Calculated properties

RbKNb2O6 (P4/mmm) / r2SCAN+rVV10 / unit cell volume (10 atoms) 128.9 Å³
Sr2SbNbO6 (I4/m) / revTPSS / volume of the conventional unit cell 290.5 Å³ / number of formula units Z 2 / volume per atom 14.52 Å³
GeSb2S2Te2 (Imm2) / PET-OMat-S (machine-learned potential) / unit-cell volume 447.1 Å³ / number of atoms in the cell 14 / volume per atom 31.93 Å³
TiNb2Mo4Ag (C2/m) / PET-OMat-S (machine-learned potential) / cell volume V (16 atoms) 265.1 Å³
ScHf2Ni9 (P4/mmm) / r2SCAN meta-GGA / cell volume V (12 atoms) 150.0 Å³ / volume per atom 12.50 Å³
V2RuGa (F-43m) / r2SCAN meta-GGA / unit cell volume 219.2 Å³ / number of formula units Z 4
La2AlP3 (Pnma) / r2SCAN meta-GGA / conventional cell volume 567.6 Å³ / number of atoms in the cell 24
Hf2Ti2VN5 (I4mm) / PET-OMat-S (machine-learned potential) / volume of the conventional unit cell 209.0 Å³ / number of formula units Z 2
GaAlP2 (P3m1) / rSCAN / unit-cell volume 162.8 Å³ / number of formula units Z 2
LaZn (R-3m) / DFT (PBEsol) / volume of the unit cell (hexagonal axes) 150.5 Å³ / number of atoms in the cell 6
TiO2-II (Pbcn) / DFT (PBE) / volume of the conventional unit cell 126.1 Å³ / number of formula units Z 4
Ti3Re2Ag (P4/mmm) / r2SCAN+rVV10 / volume of the conventional unit cell 93.90 Å³ / number of formula units Z 1
BaZnIn3 (I4mm) / HISS / cell volume 273.2 Å³ / number of formula units Z 2 / volume per atom 27.32 Å³
LiIBr2 (P63/mmc) / r2SCAN meta-GGA / cell volume V (Z = 2) 252.2 Å³ / volume per atom 31.53 Å³
CsLaTa2O6 (Fm-3m) / MACE-MPA-0 (machine-learned potential) / unit cell volume 551.5 Å³ / number of atoms in the cell 40
bcc Fe (Im-3m) / DFT-LDA / volume of the conventional unit cell (2 atoms) 20.95 Å³